DFT results

We ran r2SCAN on Gd3O4 in P-3m1 (remark: the magnetic order is undecided) and found that its magnetic moment per atom is 0.1 Bohr magnetons per atom.